Calculated properties

When Fd-3m LaNi2(100) on P21/m Nb2Se3(10-1) is calculated with r2SCAN+rVV10, the ΔΦ (film relative to the substrate) is -1.90 eV.